First-principles data

## RbAcCr2O8 (P-3m1, trigonal)
r2SCAN shifted to the HSE06 gap results
threshold energy for direct absorption of 1 per micrometer: 4.29 eV
calculated excess of the optical onset over the energy gap: 0.00 eV
threshold energy for direct absorption of 10 per micrometer: 4.38 eV
optical absorption coefficient for vertical transitions at a wavelength of 589 nm: 0.00 per μm
ideal solar cell efficiency for a 0.5 μm thick absorber with direct absorption only: 0.0 %

## Pb5Zr2Ti3O15 (Pmm2)
r2SCAN shifted to the HSE06 gap results
threshold energy for direct absorption of 1 per micrometer: 4.01 eV
calculated excess of the optical onset over the energy gap: 0.65 eV
threshold energy for direct absorption of 10 per micrometer: 4.51 eV
optical absorption coefficient for vertical transitions at a wavelength of 589 nm: 0.00 per μm
ideal solar cell efficiency for a 0.5 μm thick absorber with direct absorption only: 0.0 %

## ReO2Cl3 (Pnnm)
r2SCAN+rVV10 shifted to the HSE06 gap results
threshold energy for direct absorption of 1 per micrometer: 3.12 eV
calculated excess of the optical onset over the energy gap: 0.01 eV
threshold energy for direct absorption of 10 per micrometer: 3.26 eV
optical absorption coefficient for vertical transitions at a wavelength of 589 nm: 0.00 per μm
ideal solar cell efficiency for a 0.5 μm thick absorber with direct absorption only: 3.3 %

## C7H10N2O6 (C2/c, monoclinic)
r2SCAN+rVV10 shifted to the HSE06 gap results
threshold energy for direct absorption of 1 per micrometer: 6.42 eV
calculated excess of the optical onset over the energy gap: 0.08 eV
threshold energy for direct absorption of 10 per micrometer: 6.65 eV
optical absorption coefficient for vertical transitions at a wavelength of 589 nm: 0.00 per μm
ideal solar cell efficiency for a 0.5 μm thick absorber with direct absorption only: 0.0 %

## BaBiO2Cl (Cmcm, orthorhombic)
r2SCAN shifted to the HSE06 gap results
threshold energy for direct absorption of 1 per micrometer: 4.80 eV
calculated excess of the optical onset over the energy gap: 0.46 eV
threshold energy for direct absorption of 10 per micrometer: 5.08 eV
optical absorption coefficient for vertical transitions at a wavelength of 589 nm: 0.00 per μm
ideal solar cell efficiency for a 0.5 μm thick absorber with direct absorption only: 0.0 %

## Rb3VO3Se (R3c)
r2SCAN+rVV10 shifted to the HSE06 gap results
threshold energy for direct absorption of 1 per micrometer: 4.23 eV
calculated excess of the optical onset over the energy gap: 0.00 eV
threshold energy for direct absorption of 10 per micrometer: 4.31 eV
optical absorption coefficient for vertical transitions at a wavelength of 589 nm: 0.00 per μm
ideal solar cell efficiency for a 0.5 μm thick absorber with direct absorption only: 0.0 %

## C8H20Cl3NPd (Immm, orthorhombic)
r2SCAN+rVV10 shifted to the HSE06 gap results
threshold energy for direct absorption of 1 per micrometer: 3.72 eV
calculated excess of the optical onset over the energy gap: 0.37 eV
threshold energy for direct absorption of 10 per micrometer: 4.31 eV
optical absorption coefficient for vertical transitions at a wavelength of 589 nm: 0.00 per μm
ideal solar cell efficiency for a 0.5 μm thick absorber with direct absorption only: 0.4 %

## TlTa3O6(SeO3)2 (P-3m1, trigonal)
r2SCAN shifted to the HSE06 gap results
threshold energy for direct absorption of 1 per micrometer: 4.54 eV
calculated excess of the optical onset over the energy gap: 0.35 eV
threshold energy for direct absorption of 10 per micrometer: 4.84 eV
optical absorption coefficient for vertical transitions at a wavelength of 589 nm: 0.00 per μm
ideal solar cell efficiency for a 0.5 μm thick absorber with direct absorption only: 0.0 %